DFT results

[GGA-PBE] NbP (space group P-6m2): unit cell volume (2 atoms) = 32.02 Å³
[revTPSS] Ge2SnTiO6 (space group P4/mmm): cell volume = 123.2 Å³, number of atoms in the cell = 10
[r2SCAN meta-GGA] KCu2Cl4F (space group P-1): cell volume V = 378.6 Å³, number of formula units Z = 2
[r2SCAN meta-GGA] magnesium cobalt nickel boride (MgCo2Ni2B4) (space group P42mc): volume of the unit cell (Z = 2) = 164.5 Å³
[PET-MAD-S 1.6 (machine-learned potential)] LiSrN (space group P42/mmc): conventional cell volume = 108.2 Å³, number of formula units Z = 2
[MEAM (force field)] CrFe3 intermetallic (space group P-6m2): unit-cell volume (4 atoms) = 47.26 Å³
[r2SCAN meta-GGA] W3MoRu2 (space group Cmmm): unit-cell volume (12 atoms) = 182.0 Å³
[r2SCAN+U] potassium cerium europium oxide (K3Ce2EuO6) (space group C2/m): volume of the conventional unit cell = 422.4 Å³, number of formula units Z = 2, volume per atom = 17.60 Å³
[PET-OMat-S (machine-learned potential)] cesium rhenium chloride (CsReCl6) (space group R-3): volume of the unit cell (hexagonal axes, 24 atoms) = 764.4 Å³
[PET-OMAD-S (machine-learned potential)] Ti7Rh intermetallic (space group Immm): conventional cell volume = 255.3 Å³, number of formula units Z = 2, volume per atom = 15.95 Å³
[GGA-PBE] potassium chloride (space group P63/mmc): conventional cell volume = 159.3 Å³, number of atoms in the cell = 4
[r2SCAN+rVV10] sodium protactinium vanadium telluride (Na3PaV2Te6) (space group C2/m): volume of the conventional unit cell = 671.5 Å³, number of atoms in the cell = 24, volume per atom = 27.98 Å³
[r2SCAN meta-GGA] LiCdBS3 (space group Cc): unit cell volume = 480.5 Å³, number of formula units Z = 4
[MACE-MPA-0+D3(BJ) (machine-learned potential)] SnSi2Se6 (space group C2) (remark: doubtful: it relaxed to a cell whose proportions differ from the given one's by over 8%): unit cell volume = 466.7 Å³, number of formula units Z = 2
[GGA-PBEsol] sodium indium sulfide (NaInS2) (space group R-3m): unit cell volume (hexagonal axes, Z = 3) = 248.7 Å³, volume per atom = 20.73 Å³
[r2SCAN meta-GGA] Mg3(OH)2F4 (space group Pnnm): volume of the unit cell (22 atoms) = 208.1 Å³
[LAK] Ti2AgCu intermetallic (space group P4mm): volume of the conventional unit cell (Z = 1) = 65.34 Å³
[r2SCAN meta-GGA] CaPd2Ge2 (space group I4/mmm): conventional cell volume = 187.7 Å³, number of formula units Z = 2, volume per atom = 18.77 Å³
[r2SCAN+rVV10] K2SnSeS (space group Pnma): cell volume = 644.2 Å³, number of formula units Z = 4
[DFT-LDA] SrCaZnWO6 (space group Pc): unit cell volume (Z = 2) = 233.8 Å³
[DFT-LDA] rock-salt niobium carbide: conventional cell volume = 87.28 Å³, number of formula units Z = 4, volume per atom = 10.91 Å³
[r2SCAN meta-GGA] AuAl7 intermetallic (space group Fm-3m): unit cell volume = 508.8 Å³, number of atoms in the cell = 32
[r2SCAN meta-GGA] magnesium mercury oxide (Mg3HgO4) (space group Cmmm): unit cell volume = 171.8 Å³, number of formula units Z = 2
[optB88-vdW] CaPdGa2Ge (space group I4mm): unit-cell volume (10 atoms) = 201.0 Å³
[MACE-MPA-0 (machine-learned potential)] CsRb2MgBr5 (space group Immm): unit cell volume = 704.9 Å³, number of atoms in the cell = 18
[GGA-PBEsol] MgHf intermetallic (space group R-3m): unit cell volume (hexagonal axes, 6 atoms) = 127.5 Å³, volume per atom = 21.25 Å³
[r2SCAN+U+rVV10] tin vanadium oxide (Sn2VO6) (space group Pnma): cell volume V (36 atoms) = 418.3 Å³
[MACE-MPA-0 (machine-learned potential)] Hf4C3S (space group Cmmm): unit-cell volume (Z = 2) = 218.0 Å³
[r2SCAN meta-GGA] silver manganese gallium telluride (Ag2MnGaTe4) (space group P2221): cell volume V (Z = 2) = 492.3 Å³
[GGA-PBEsol] barium strontium tungsten oxide (BaSr2WO6) (space group C2/m): unit cell volume (Z = 2) = 312.3 Å³
[r2SCAN meta-GGA] scandium magnesium boride (ScMgB4) (space group P6/mmm): cell volume V = 58.98 Å³, number of formula units Z = 1
[r2SCAN meta-GGA] gadolinium tungsten oxide (Gd2W2O9) (space group P21/c): unit cell volume (Z = 4) = 644.8 Å³